First-principles data

With BLYP, we obtain for scheelite HfGeO4 a stiffness matrix element C33 of 262 GPa, a stiffness matrix element C44 of 65.4 GPa and a stiffness matrix element C66 of 105 GPa.
With GGA-PBEsol, we obtain for tetragonal WIr4Al3 [P4/mmm] a stiffness matrix element C33 of 281.9 GPa, a stiffness matrix element C44 of 173.9 GPa, a Poisson's ratio (Voigt–Reuss–Hill average) of 0.293, an isotropic aggregate V_P of 5.280 km/s, a transverse elastic wave velocity in the polycrystal of 2.859 km/s and an elastic Debye temperature θ_D of 397.1 K.
With BEEF-vdW, we obtain for hexagonal MgB2 a stiffness matrix element C33 of 268 GPa, a stiffness matrix element C44 of 73.2 GPa and a stiffness matrix element C66 of 185 GPa.
With GGA-PBEsol, we obtain for delta-AlO(OH) [Pmn2_1] a stiffness matrix element C33 of 368 GPa, a stiffness matrix element C44 of 180 GPa and a stiffness matrix element C66 of 130 GPa.
With GGA-PBEsol, we obtain for hexagonal Ba5Mg6 [P-6m2] a stiffness matrix element C33 of 37.63 GPa, a stiffness matrix element C44 of 5.46 GPa, a Poisson's ratio (Voigt–Reuss–Hill average) of 0.292, an isotropic aggregate V_P of 2.977 km/s, a transverse elastic wave velocity in the polycrystal of 1.612 km/s and an elastic Debye temperature θ_D of 159.1 K.
Calculations on β-PbF2 with HSE06+D3 yield a stiffness matrix element C33 of 113 GPa, a stiffness matrix element C44 of 23.5 GPa and a stiffness matrix element C66 of 23.5 GPa. In the lab, PbF2 (Fm-3m) shows a C44 of 24.54 GPa (cubic, single crystal, 300 K).
With HSEsol, we obtain for C [Fd-3m] a stiffness matrix element C33 of 1150 GPa, a stiffness matrix element C44 of 618 GPa and a stiffness matrix element C66 of 618 GPa. Experimentally, it has a C44 of 550 GPa (diamond).
Calculations on tetragonal Pt5Sn2 [P4/mmm] with GGA-PBEsol yield a stiffness matrix element C33 of 253.7 GPa, a stiffness matrix element C44 of 82.19 GPa, a Poisson's ratio (Voigt–Reuss–Hill average) of 0.346, an isotropic aggregate V_P of 4.176 km/s, a transverse elastic wave velocity in the polycrystal of 2.026 km/s and an elastic Debye temperature θ_D of 261.9 K.
With GGA-PBEsol, we obtain for o-MAX TiMo2AlC2 a stiffness matrix element C33 of 391.4 GPa, a stiffness matrix element C44 of 163.4 GPa, a Poisson's ratio (Voigt–Reuss–Hill average) of 0.248, an isotropic aggregate V_P of 7.905 km/s, a transverse elastic wave velocity in the polycrystal of 4.574 km/s and an elastic Debye temperature θ_D of 662.5 K.
Calculations on Y3ScO6 [R-3] with r²SCAN yield a stiffness matrix element C33 of 207.8 GPa, a stiffness matrix element C44 of 65.48 GPa, a Poisson's ratio (Voigt–Reuss–Hill average) of 0.309, an isotropic aggregate V_P of 7.193 km/s, a transverse elastic wave velocity in the polycrystal of 3.780 km/s and an elastic Debye temperature θ_D of 520.4 K.
Calculations on lacunar spinel GaV4S8 [F-43m] with r²SCAN yield a stiffness matrix element C33 of 138 GPa, a stiffness matrix element C44 of 57.0 GPa and a stiffness matrix element C66 of 57.0 GPa.
With AM05, we obtain for hexagonal close-packed Ru a stiffness matrix element C33 of 721 GPa, a stiffness matrix element C44 of 210 GPa and a stiffness matrix element C66 of 216 GPa. Experimentally, Ru (P63/mmc) has a C33 of 640.5 GPa (hexagonal, single crystal, 293 K, ultrasonic), a C44 of 180.6 GPa (hcp) and a C66 of 187.5 GPa (hcp, 300 K).